I41/amd Mo2N(100) on R-3m Al4C3(0001) by r2SCAN+rVV10 (remark: this method failed a lab check: work of separation) → work of separation 2.16 J/m²
Co3Ni2Cu3 (R3m), iron substituting for cobalt (FeCo) (next to 9 Co and 3 Ni), 8.33% Fe substitution by r2SCAN+rVV10 → density of states within about 0.4 eV of the Fermi level 0.779 states/eV per atom, spin polarisation near the Fermi level -58.88 %, net spin moment of the cell 26.95 μB, largest spin moment on one atom 2.988 μB
BaAt2 (P-3m1) by HSE06+D3 → computed smallest direct gap 3.907 eV, shear modulus (Hill average) 3.56 GPa, Young's modulus (Hill average) 9.22 GPa, elastic constant C11 17.70 GPa, elastic constant C12 5.52 GPa, elastic constant C13 4.39 GPa
AgAuS4 (P2/c), at a temperature of 300 K by r2SCAN meta-GGA → lattice thermal conductivity (a) 2.2 W/(m K), lattice thermal conductivity (b) 1.1 W/(m K), lattice thermal conductivity (c) 3.1 W/(m K)
Mg2CuSi2 (C2/m) by r2SCAN meta-GGA → plasma frequency 4.56 eV, rms Fermi velocity 7.46 ×10⁵ m/s, resistivity times mean free path 18.7 ×10⁻¹⁶ Ω m², lowest plasma frequency 3.48 eV, highest plasma frequency 5.43 eV, resistivity times mean free path along best axis 13.9 ×10⁻¹⁶ Ω m²
Sr4Sb2S (Cmce) by r2SCAN+rVV10 → electrons per atom (filled shells, Sb 5s) 1.8, band centre from the valence band top (filled shells, Sb 5s) -7.87 eV, electrons per atom (filled shells, Sb 5p) 4.9, band centre from the valence band top (filled shells, Sb 5p) -0.98 eV, electrons per atom (filled shells, S 3p) 5.4, band centre from the valence band top (filled shells, S 3p) -3.38 eV
SnPbSi2CGe3 (Cm) by PET-MAD-S 1.6 (machine-learned potential) → lowest optical phonon at the zone centre (negative if imaginary) 49.58 cm⁻¹
Sr3Ti6SnO16 (P1), nonmagnetic calculation by HSE06 hybrid DFT → volume 13.4 Å³ per atom
Ge2Sb4STe7 (Cm), neutral Te vacancy (site 4 of 7), 42-atom cell, from the pure elements by r2SCAN+rVV10 → formation energy 1.62 eV
YAg2Zn3 (P6/mmm) by r2SCAN meta-GGA → width of hyperbolic range 0.00 eV, mean interband ε2 from 800 to 2500 nm 38
CuBC4N4 (P-43m) by r2SCAN+D3(BJ)-ATM → computed widest gap near the Fermi level 3.472 eV, computed gap between filled and empty levels 3.472 eV
Sm(IO3)3 (P21/c) by r2SCAN meta-GGA → mean Bader basin volume (Sm) 14.9 Å³, mean Bader basin volume (I) 17.7 Å³, mean Bader basin volume (O) 15.3 Å³
Ba6Te3SCl2 (C2/m) by r2SCAN+rVV10 → field gradient Vzz (S) -1.21 ×10²¹ V/m², field gradient's asymmetry (S) 0.12, quadrupole coupling size (S) 2.03 MHz, highest NQR line (S) 1.02 MHz, field gradient Vzz (Cl) -1.53 ×10²¹ V/m², field gradient's asymmetry (Cl) 0.03
Zr5In3B (P63/mcm) by r2SCAN meta-GGA → elastic constant (C11) 201 GPa, elastic constant (C12) 67.6 GPa, elastic constant (C13) 56.5 GPa, elastic constant (C33) 159 GPa, elastic constant (C44) 67.7 GPa
Ba3PbV4O14 (P-1) by r2SCAN shifted to the HSE06 gap → onset of direct absorption at 1 per μm 4.41 eV, computed onset above band gap 0.01 eV, onset of direct absorption at 10 per μm 4.81 eV, direct absorption at 589 nm 0.00 per μm, efficiency of an ideal solar cell 0.5 μm thick by direct absorption 0.0 %
film of cubic TiW (111) [bcc (111)] on paraelectric barium aluminate (0001) by r2SCAN+rVV10 → shortest distance across 1.97 Å